Calculated properties

crystal; space group; method; result
Ga₅Cu₃Sr₂; Ibam; r²SCAN; V/N 19 A^3/atom
Cd₂Na₄Si₃O₁₀; C2/c; r²SCAN; "electric field gradient V_zz at Cd 5.27 ×10²¹ V/m²; EFG asymmetry parameter η at the Cd site 0.62"